First-principles data

1. CsYCdSe3 (Cmcm), gap: own, wavelength: 589, thickness: 500: r²SCAN+rVV10 with independent particles and r²SCAN+rVV10's gap, at long wavelengths n(0) (IPA) 2.38, long-wavelength birefringence in the independent-particle approximation 0.135
2. As2 Rb2 Ti1 (No. 72), gap: HSE06, wavelength: 589, thickness: 500: r²SCAN+rVV10 with independent particles and HSE06's gap, at long wavelengths n(0) (IPA) 2.79, long-wavelength birefringence in the independent-particle approximation 1.213
3. BeCr12GeO21 (R3), gap: own, wavelength: 589, thickness: 500: r²SCAN+U with independent particles and r²SCAN+U's gap, at long wavelengths n(0) (IPA) 2.37, long-wavelength birefringence in the independent-particle approximation 0.029
4. NaHfF5 (Cmcm), gap: HSE06, wavelength: 589, thickness: 500: r²SCAN with independent particles and HSE06's gap, at long wavelengths n(0) (IPA) 1.45, long-wavelength birefringence in the independent-particle approximation 0.013
5. Br2 Cl1 Cs1 Ge1 (No. 63), gap: G0W0, wavelength: 589, thickness: 500: r²SCAN+rVV10 with independent particles and G0W0's gap, at long wavelengths n(0) (IPA) 2.02, long-wavelength birefringence in the independent-particle approximation 0.066
6. As1 Rb1 Sn1 (No. 186), gap: own, wavelength: 589, thickness: 500: r²SCAN with independent particles and r²SCAN's gap, at long wavelengths n(0) (IPA) 3.10, long-wavelength birefringence in the independent-particle approximation 0.326
7. lithium metavanadate (LiVO3) (No. 161), gap: own, wavelength: 589, thickness: 500: r²SCAN+rVV10 with independent particles and r²SCAN+rVV10's gap, at long wavelengths n(0) (IPA) 2.58, long-wavelength birefringence in the independent-particle approximation 0.381
8. ordered ZrI0.5Br1.5 (No. 156), gap: HSE06, wavelength: 589, thickness: 500: r²SCAN+rVV10 with independent particles and HSE06's gap, at long wavelengths n(0) (IPA) 3.11, long-wavelength birefringence in the independent-particle approximation 0.963
9. β-lead(II) oxide, gap: HSE06, wavelength: 589, thickness: 500: r²SCAN+rVV10 with independent particles and HSE06's gap, at long wavelengths n(0) (IPA) 2.46, long-wavelength birefringence in the independent-particle approximation 0.087 [measured: refractive index 2.51 (massicot, at 589 nm), size of the birefringence 0.2 (massicot, at 671 nm, greatest minus least index, Li light)]
10. C1 N2 Pb3 S2 (No. 12), gap: HSE06, wavelength: 589, thickness: 500: r²SCAN+rVV10 with independent particles and HSE06's gap, at long wavelengths n(0) (IPA) 2.91, long-wavelength birefringence in the independent-particle approximation 0.370
11. SrAg2SiS4 (I-42m), gap: HSE06, wavelength: 589, thickness: 500: r²SCAN+rVV10 with independent particles and HSE06's gap, at long wavelengths n(0) (IPA) 2.39, long-wavelength birefringence in the independent-particle approximation 0.179
12. F6 Ti1 Tl2 (No. 164), gap: HSE06, wavelength: 225, thickness: 500: r²SCAN+rVV10 with independent particles and HSE06's gap, at long wavelengths n(0) (IPA) 1.82, long-wavelength birefringence in the independent-particle approximation 0.032
13. Cl2 Hf1 K4 Te3 (No. 63), gap: own, wavelength: 589, thickness: 500: r²SCAN+rVV10 with independent particles and r²SCAN+rVV10's gap, at long wavelengths n(0) (IPA) 2.60, long-wavelength birefringence in the independent-particle approximation 0.983
14. Cs2 F6 Mo1 Na1 (No. 225), gap: HSE06, wavelength: 589, thickness: 500: r²SCAN with independent particles and HSE06's gap, at long wavelengths n(0) (IPA) 1.55, long-wavelength birefringence in the independent-particle approximation 0.000
15. Ca1 Cd1 I1 P1 (No. 186), gap: HSE06, wavelength: 589, thickness: 500: r²SCAN with independent particles and HSE06's gap, at long wavelengths n(0) (IPA) 2.52, long-wavelength birefringence in the independent-particle approximation 0.128
16. I1 Na1 Sn1 Te1 (No. 25), gap: G0W0, wavelength: 1064, thickness: 500: r²SCAN+rVV10 with independent particles and G0W0's gap, at long wavelengths n(0) (IPA) 4.11, long-wavelength birefringence in the independent-particle approximation 1.498
17. tin monosulfide (SnS) (No. 186), gap: own, wavelength: 589, thickness: 500: r²SCAN+rVV10 with independent particles and r²SCAN+rVV10's gap, at long wavelengths n(0) (IPA) 3.63, long-wavelength birefringence in the independent-particle approximation 0.291 [measured: SnS (orthorhombic): refractive index 3.6 (single crystal, infrared, extrapolated to zero wavelength, excluding lattice and free-carrier parts, infrared reflection)]
18. Al2 Ba1 Se4 (No. 66), gap: G0W0, wavelength: 230, thickness: 500: r²SCAN with independent particles and G0W0's gap, at long wavelengths n(0) (IPA) 2.11, long-wavelength birefringence in the independent-particle approximation 0.063
19. scandium carbodiimide (Sc2(CN2)3) (No. 193), gap: HSE06, wavelength: 589, thickness: 500: r²SCAN with independent particles and HSE06's gap, at long wavelengths n(0) (IPA) 2.03, long-wavelength birefringence in the independent-particle approximation 0.838
20. Ba1 Ca1 Sn1 (No. 62), gap: own, wavelength: 589, thickness: 500: r²SCAN+rVV10 with independent particles and r²SCAN+rVV10's gap, at long wavelengths n(0) (IPA) 3.91, long-wavelength birefringence in the independent-particle approximation 0.194
21. Ag2 F6 Ir1 Li1 (No. 148), gap: HSE06, wavelength: 589, thickness: 500: r²SCAN with independent particles and HSE06's gap, at long wavelengths n(0) (IPA) 1.74, long-wavelength birefringence in the independent-particle approximation 0.006
22. Ca2BN2Cl (R-3m), gap: own, wavelength: 589, thickness: 500: r²SCAN with independent particles and r²SCAN's gap, at long wavelengths n(0) (IPA) 1.90, long-wavelength birefringence in the independent-particle approximation 0.163
23. cesium hexafluorotantalate (CsTaF6) (No. 148), gap: HSE06, wavelength: 589, thickness: 500: r²SCAN with independent particles and HSE06's gap, at long wavelengths n(0) (IPA) 1.49, long-wavelength birefringence in the independent-particle approximation 0.012
24. cesium thallium trichloride (CsTlCl3) (No. 225), gap: HSE06, wavelength: 1064, thickness: 500: r²SCAN+rVV10 with independent particles and HSE06's gap, at long wavelengths n(0) (IPA) 2.07, long-wavelength birefringence in the independent-particle approximation 0.000